Compound  Space group  Case  Method  Result
CrPSeS<sub>3</sub>  C2/m, #12  at 300 K  r2SCAN+rVV10  frequency at 50% cumulative lattice thermal conductivity 46 cm⁻¹; frequency at 90% cumulative lattice thermal conductivity 123 cm⁻¹
C<sub>2</sub>H<sub>6</sub>N<sub>10</sub>S<sub>2</sub>  P-1, #2  -0.5% biaxial strain in the (001) plane  r2SCAN+D3(BJ)  cell volume per atom 10.4 Å^3/atom